Simulation summary

formula  space group  case  theory  remark  E_form (E_F at midgap) [eV]
BaZn2O3  Immm  Zn on Ba's site, in the growth that favours it most  r2SCAN with HSE06 band edges  further charges may be stable  1.93
Li4WO5  P-1  N on O's site, site 2i at 0.17 0.81 0.57, in the growth that favours it most  r2SCAN with HSE06 band edges  -  1.53